{"compound": "Tc4Os2CN", "space_group": "P-6m2", "method": "r²SCAN", "unit cell volume [Å³]": 95.20, "number of atoms in the cell": 8, "volume per atom [Å³]": 11.90}
{"compound": "tetragonal AgHg2GaTe4", "space_group": "I-42m, #121", "method": "r²SCAN", "cell volume (Z = 2) [Å³]": 528.6}
{"compound": "monoclinic ThC2", "method": "r²SCAN", "cell volume [Å³]": 188.0, "number of formula units Z": 4}
{"compound": "KNa5Sb2", "space_group": "P3m1", "method": "DFT-LDA", "unit cell volume [Å³]": 236.4, "number of formula units Z": 1}
{"compound": "hexagonal WS2", "space_group": "P6_3/mmc, #194", "method": "rev-vdW-DF2", "cell volume (6 atoms) [Å³]": 107.7, "volume per atom [Å³]": 17.95}
{"compound": "trigonal Al2CS", "space_group": "P3m1, #156", "method": "GGA-PBE", "cell volume V (Z = 1) [Å³]": 63.17}
{"compound": "Zr3TiBi2Sb2", "space_group": "P3m1", "method": "r²SCAN", "volume of the unit cell [Å³]": 199.6, "number of atoms in the cell": 8}
{"compound": "rhombohedral NaBiS2", "space_group": "R-3m, #166", "method": "PBE+D3(BJ)", "unit cell volume (hexagonal axes, Z = 3) [Å³]": 277.9}
{"compound": "cubic UPdAu4", "space_group": "F-43m, #216", "method": "r²SCAN", "cell volume V [Å³]": 455.9, "number of atoms in the cell": 24}
{"compound": "orthorhombic C5H6IN3O2", "space_group": "P2_12_12_1, #19", "method": "r2SCAN+rVV10", "unit cell volume (68 atoms) [Å³]": 809.9}
{"compound": "tetragonal Mg8Hg7PbSi16As32", "space_group": "I-4, #82", "method": "HSEsol", "conventional cell volume (128 atoms) [Å³]": 2988}
{"compound": "tetragonal TaPd6Sb", "space_group": "P4/mmm, #123", "method": "HSE12s", "unit cell volume [Å³]": 124.9, "number of formula units Z": 1}